Simulation summary

rhombohedral indium tin arsenide InSn4As5 (space group No. 160), 119Sn Mössbauer spectrum | r2SCAN+rVV10 | mean isomer shift δ with respect to CaSnO3 or SnO2 2.35 mm/s
orthorhombic Mg6Zn2Sn intermetallic (space group No. 71), 119Sn Mössbauer spectrum | r2SCAN meta-GGA | mean isomer shift δ with respect to CaSnO3 or SnO2 2.14 mm/s
orthorhombic Nb12Sn3Bi intermetallic (space group No. 47), 119Sn Mössbauer spectrum | r2SCAN meta-GGA | mean isomer shift δ with respect to CaSnO3 or SnO2 1.38 mm/s
tetragonal BaIr2Sn2 intermetallic (space group No. 129), 119Sn Mössbauer spectrum | r2SCAN meta-GGA | mean isomer shift δ with respect to CaSnO3 or SnO2 1.69 mm/s
orthorhombic Sr3GaSn2 intermetallic (space group No. 62), 119Sn Mössbauer spectrum | r2SCAN meta-GGA | mean isomer shift δ with respect to CaSnO3 or SnO2 1.96 mm/s
tetragonal ThCo2Sn2 intermetallic (space group No. 129), 119Sn Mössbauer spectrum | r2SCAN meta-GGA | mean isomer shift δ with respect to CaSnO3 or SnO2 1.65 mm/s
tetragonal Cs2Mg5Sn3 intermetallic (space group No. 139), 119Sn Mössbauer spectrum | r2SCAN meta-GGA | mean isomer shift δ with respect to CaSnO3 or SnO2 1.99 mm/s
Mn3Sn3Te2O16 (space group Cm), 119Sn Mössbauer spectrum | r2SCAN meta-GGA | mean isomer shift δ with respect to CaSnO3 or SnO2 0.25 mm/s